Formula	Space group	Case	Method	Density of states within about 0.4 eV of the Fermi energy [states/eV per atom]
MgYAlGe2	P3m1	Cu substituting for Ge (next to 1 Al, 3 Mg and 3 Y), 1 in 12	r²SCAN+rVV10	0.237